compound; space group; case; theory; remark; result
wurtzite MgTe; -; Mg self-interstitial (Mg_{i}), in the growth limit that most favours this defect; r²SCAN+rVV10 with HSE06 band edges; -; "E_f(q = +2, EF = E_VBM) -2.42 eV; E_f(q = +1, EF = E_VBM) -0.33 eV; E_f(q = 0, EF = E_VBM) 2.35 eV; E_f(q = -1, EF = E_VBM) 5.95 eV; E_f(q = -2, EF = E_VBM) 9.64 eV"
Al2As3In; #9; Al vacancy (V_{Al}), lattice site 4a (0.0 0.25 0.5), growth environment most favourable for its incorporation; r²SCAN+rVV10 with HSE06 band edges; further charges may be stable; "E_f(q = +1, EF = E_VBM) 1.79 eV; E_f(q = 0, EF = E_VBM) 2.99 eV; E_f(q = -1, EF = E_VBM) 4.02 eV; E_f(q = -2, EF = E_VBM) 4.80 eV; E_f(q = -3, EF = E_VBM) 5.79 eV"
BiO8P2Y; #119; Zr-for-Y substitution (Zr_{Y}), in the growth limit that most favours this defect; r²SCAN with HSE06 band edges; -; "E_f(q = +1, EF = E_VBM) -2.37 eV; E_f(q = 0, EF = E_VBM) 2.10 eV"
As4Ca3Ge2; #14; N-for-As substitution (N_{As}), Wyckoff 4e, fractional coordinates (0.03, 0.69, 0.22), defect formation energy minimized over allowed chemical potentials; r²SCAN with HSE06 band edges; -; "E_f(q = 0, EF = E_VBM) 1.57 eV; E_f(q = -1, EF = E_VBM) 3.04 eV; E_f(q = -2, EF = E_VBM) 3.97 eV"
wurtz-stannite Ag2CdS4Si; -; Ag-on-Cd antisite defect (Ag_{Cd}), in the growth limit that most favours this defect; r²SCAN with HSE06 band edges; further charges may be stable; "E_f(q = +1, EF = E_VBM) 1.30 eV; E_f(q = -1, EF = E_VBM) 0.83 eV"
MgSe2Zn; #26; Al-for-Mg substitution (Al_{Mg}), in the growth limit that most favours this defect; r²SCAN+rVV10 with HSE06 band edges; -; "E_f(q = +1, EF = E_VBM) -1.86 eV; E_f(q = 0, EF = E_VBM) 1.10 eV; E_f(q = -1, EF = E_VBM) 4.49 eV"
CuLaOS; #129; O-on-S antisite defect (O_{S}), in the growth limit that most favours this defect; r²SCAN with HSE06 band edges; -; "E_f(q = 0, EF = E_VBM) 1.69 eV; E_f(q = -1, EF = E_VBM) 3.65 eV; E_f(q = -2, EF = E_VBM) 5.38 eV"
Bi7Nb3O18; P1; O vacancy, site 1a at 0.31 0.47 0.93, in the growth that favours it most; r²SCAN with HSE06 band edges; further charges may be stable; "E_f(q = +2, EF = E_VBM) -3.52 eV; E_f(q = +1, EF = E_VBM) -0.94 eV; E_f(q = 0, EF = E_VBM) 1.58 eV"
CaO4Se; #88; Mg-for-Ca substitution (Mg_{Ca}), atomic chemical potentials pinned by the products of host decomposition; r²SCAN with HSE06 band edges; further charges may be stable; "E_f(q = +2, EF = E_VBM) -0.06 eV; E_f(q = 0, EF = E_VBM) 1.16 eV"
CdCs2Se8Sn3; #19; Ba-for-Cs substitution (Ba_{Cs}), lattice site 4a (0.24 0.18 0.16), growth environment most favourable for its incorporation; r²SCAN+rVV10 with HSE06 band edges; further charges may be stable; E_f(q = +1, EF = E_VBM) -0.47 eV
CaB2C2; I4/mcm; Ca vacancy, in the growth that favours it most; r²SCAN with HSE06 band edges; -; "E_f(q = 0, EF = E_VBM) 4.80 eV; E_f(q = -1, EF = E_VBM) 4.82 eV; E_f(q = -2, EF = E_VBM) 4.91 eV"
As4Be2GeSi; #82; O-for-As substitution (O_{As}), in the growth limit that most favours this defect; r²SCAN with HSE06 band edges; -; "E_f(q = +1, EF = E_VBM) 3.49 eV; E_f(q = 0, EF = E_VBM) 3.65 eV; E_f(q = -1, EF = E_VBM) 4.31 eV"
Al2GeO6Sr; #15; interstitial H atom (H_{i}), in the growth limit that most favours this defect; r²SCAN with HSE06 band edges; -; "E_f(q = +1, EF = E_VBM) -2.63 eV; E_f(q = -1, EF = E_VBM) 5.67 eV"
PtS2; #166; Se-for-S substitution (Se_{S}), in the growth limit that most favours this defect; r²SCAN+rVV10 with HSE06 band edges; -; E_f(q = 0, EF = E_VBM) 0.14 eV
HfZr3O8; I-42m; interstitial H, in the growth that favours it most; r²SCAN with HSE06 band edges; -; "E_f(q = +1, EF = E_VBM) -1.74 eV; E_f(q = -1, EF = E_VBM) 6.21 eV"
Nb3O24Sc11; #1; Sc self-interstitial (Sc_{i}), in the growth limit that most favours this defect; r²SCAN with HSE06 band edges; further charges may be stable; "E_f(q = +3, EF = E_VBM) -7.41 eV; E_f(q = +2, EF = E_VBM) -3.73 eV"
K2NiF4-type Ca2GeO4; #139; O self-interstitial (O_{i}), in the growth limit that most favours this defect; r²SCAN with HSE06 band edges; further charges may be stable; "E_f(q = +2, EF = E_VBM) 1.71 eV; E_f(q = +1, EF = E_VBM) 1.43 eV; E_f(q = 0, EF = E_VBM) 2.24 eV; E_f(q = -1, EF = E_VBM) 5.06 eV; E_f(q = -2, EF = E_VBM) 7.73 eV"
O2SSeSr2Zn2; #156; Sr vacancy (V_{Sr}), 1b site at fractional coordinates 1/3, 2/3, 0.49, optimal growth conditions for forming this defect; r²SCAN with HSE06 band edges; -; "E_f(q = +4, EF = E_VBM) 1.21 eV; E_f(q = -1, EF = E_VBM) 4.97 eV; E_f(q = -2, EF = E_VBM) 6.04 eV"
Sr4Se3S; P4/mmm; Se on S's site, in the growth that favours it most; r²SCAN+rVV10 with HSE06 band edges; -; E_f(q = 0, EF = E_VBM) -0.09 eV
HgMgSe4Zn2; #121; Mg vacancy (V_{Mg}), in the growth limit that most favours this defect; r²SCAN+rVV10 with HSE06 band edges; further charges may be stable; "E_f(q = +2, EF = E_VBM) 1.03 eV; E_f(q = 0, EF = E_VBM) 1.62 eV; E_f(q = -1, EF = E_VBM) 2.43 eV; E_f(q = -2, EF = E_VBM) 3.27 eV"
BiScTe3; #160; Zr-for-Sc substitution (Zr_{Sc}), in the growth limit that most favours this defect; r²SCAN+rVV10 with HSE06 band edges; -; "E_f(q = +1, EF = E_VBM) -0.13 eV; E_f(q = 0, EF = E_VBM) 0.73 eV; E_f(q = -3, EF = E_VBM) 4.89 eV"
Ba2S4Ti; #62; La-for-Ba substitution (La_{Ba}), growth environment most conducive to this defect, lattice site 4c (0.02, 0.25, 0.17); r²SCAN+rVV10 with HSE06 band edges; further charges may be stable; "E_f(q = +1, EF = E_VBM) -1.53 eV; E_f(q = 0, EF = E_VBM) 0.95 eV"
AgCu2PSe4; #121; Cu-on-Ag antisite defect (Cu_{Ag}), in the growth limit that most favours this defect; r²SCAN with HSE06 band edges; -; "E_f(q = 0, EF = E_VBM) 0.14 eV; E_f(q = -2, EF = E_VBM) 3.56 eV"
C11H13ClN2O2; #4; H vacancy (V_{H}), Wyckoff position 2a at (0.18, 0.02, 0.57), chemical potentials set by the host's decomposition phases; r²SCAN+rVV10 with HSE06 band edges; -; "E_f(q = 0, EF = E_VBM) 1.74 eV; E_f(q = -1, EF = E_VBM) 3.42 eV"